Computed values

compound & symmetry & method & result \\
\hline
SrSi$_4$As$_2$ & Cmmm, No. 65 & r2SCAN & unit cell volume 315.0 Å³; number of atoms in the cell 14 \\
D0a NbNi$_3$ & - & r2SCAN-L & volume of the unit cell (Z = 2) 97.94 Å³ \\
CaPdAuAl2 & Fmm2 & r2SCAN & conventional cell volume 392.4 Å³; number of atoms in the cell 20 \\
SiP$_2$O$_7$ & P6$_3$/m, No. 176 & r2SCAN+rVV10 & unit-cell volume (20 atoms) 228.8 Å³; volume per atom 11.44 Å³ \\
Sn3IrI3 & I4132 & r2SCAN & volume of the unit cell (56 atoms) 1758 Å³; volume per atom 31.40 Å³ \\
YAgCuIn & Imm2, No. 44 & PET-MAD-S 1.6 (machine-learned potential) & conventional cell volume (8 atoms) 157.4 Å³; volume per atom 19.67 Å³ \\
AgAlZrSe$_4$ & I$\bar{4}$, No. 82 & HSE06 & volume of the conventional unit cell 401.8 Å³; number of formula units Z 2 \\
Cd$_2$Sn$_2$S$_3$Te & Pmmm, No. 47 & LDA & cell volume V 184.3 Å³; number of atoms in the cell 8 \\
AlGaS$_2$F$_2$ & Pm, No. 6 & vdW-DF-C09 & cell volume (6 atoms) 114.1 Å³ \\
ScZn$_2$SbSO$_5$ & P1, No. 1 & r2SCAN & unit cell volume 124.6 Å³; number of formula units Z 1; volume per atom 12.46 Å³ \\
Zn$_2$Sn$_3$Te$_5$ & R3m, No. 160 & HSE06+D3 & volume of the conventional unit cell (hexagonal axes, 30 atoms) 891.9 Å³ \\
NbMn$_2$ & P6$_3$/mmc, No. 194 & MACE-MPA-0 (machine-learned potential) & unit-cell volume 157.9 Å³; number of formula units Z 4; volume per atom 13.16 Å³ \\
L10 VIr & P4/mmm & AM05 & unit cell volume 26.81 Å³; number of atoms in the cell 2 \\
Ag$_3$AuC$_4$N$_4$S$_4$ & P1, No. 1 & r2SCAN & unit cell volume (Z = 1) 294.2 Å³ \\
NaC6 & P63/mmc & r2SCAN+rVV10 & volume of the conventional unit cell (Z = 2) 144.9 Å³; volume per atom 10.35 Å³ \\
BiSeCl & P2$_1$/m, No. 11 & rVV10 & cell volume V 182.0 Å³; number of atoms in the cell 6 \\
Co$_4$InGa & P$\bar{6}$m2, No. 187 & PET-OMat-S (machine-learned potential) & cell volume (6 atoms) 78.21 Å³ \\
Nb$_2$Fe$_3$Mo & R$\bar{3}$m, No. 166 & HSE06 & unit cell volume (hexagonal axes) 241.1 Å³; number of formula units Z 3 \\
PdTa$_2$S$_6$ & C2/m, No. 12 & HSE06+D3 & cell volume V (Z = 2) 326.9 Å³ \\
V$_3$PtN & Pm$\bar{3}$m, No. 221 & HSE12s & unit-cell volume 57.98 Å³; number of formula units Z 1 \\
CsSrRu$_4$As$_4$ & P4/mmm, No. 123 & r2SCAN+rVV10 & volume of the unit cell 217.2 Å³; number of atoms in the cell 10; volume per atom 21.72 Å³ \\
Ni$_6$BP$_2$ & P$\bar{6}$2m, No. 189 & r2SCAN & volume of the conventional unit cell (9 atoms) 89.73 Å³ \\
NaZn$_2$Bi$_2$ & I4/mmm, No. 139 & r2SCAN+rVV10 & unit cell volume 261.4 Å³; number of formula units Z 2; volume per atom 26.14 Å³ \\
SnCo$_3$O$_4$ & P3m1, No. 156 & PBEsol & volume of the unit cell 99.63 Å³; number of formula units Z 1; volume per atom 12.45 Å³ \\